Calculated properties

r2SCAN meta-GGA gives orthorhombic InPt2Ca2 (space group #71) a colour CIELAB (L*) of 76, a colour CIELAB (a*) of -4, a colour CIELAB (b*) of 14 and a colour CIELAB (C*) of 15. r2SCAN meta-GGA predicts that tetragonal ordered Sc2Ga2.5Al0.5 (space group #83) has a plasma frequency of 3.63 eV, a rms Fermi velocity of 4.55 ×10⁵ m/s, a resistivity times mean free path of 17.8 ×10⁻¹⁶ Ω m², a lowest plasma frequency of 3.55 eV, a highest plasma frequency of 3.68 eV and a resistivity times mean free path along best axis of 17.4 ×10⁻¹⁶ Ω m². r2SCAN+U+rVV10 shifted to the HSE06 gap predicts that monoclinic Sn2TiKCl8 (space group #10) has a calculated onset above band gap of 0.23 eV, an onset of direct absorption at 10 per μm of 3.92 eV, a direct absorption at 589 nm of 0.00 per μm and an efficiency of an ideal solar cell 0.5 μm thick by direct absorption of 3.3 %. r2SCAN meta-GGA predicts that cubic ordered W0.75Mo0.25 (space group #225) has an energy of formation of 0.00 eV per atom.